Calculated properties

SnGe₃ [P4̄m2] | GFN1-xTB (tight binding) | unit cell volume: 104.3 Å³ | number of formula units Z: 1
wurtzite CdSe [P6₃mc] | PBE | unit cell volume (4 atoms): 120.3 Å³
SrCu(OH)₄·H₂O [P2/c] | r²SCAN | unit cell volume: 251.4 Å³ | number of atoms in the cell: 26
LaAu₃Al₂ [P6/mmm] | HSE12s | unit cell volume (6 atoms): 120.9 Å³
KNaIn₂I₃Br [Pm] | r²SCAN | unit cell volume (8 atoms): 318.8 Å³
Ti2AlCu [P4/mmm] | r²SCAN | unit cell volume: 59.80 Å³ | number of formula units Z: 1
LiMgIrSn [F4̄3m] | revTPSS | unit cell volume (Z = 4): 256.4 Å³ | volume per atom: 16.02 Å³
Cs₂NiBi₂ [Cmcm] | PET-OMat-S+D3(BJ) (machine-learned potential) | unit cell volume: 761.7 Å³ | number of formula units Z: 4 | volume per atom: 38.08 Å³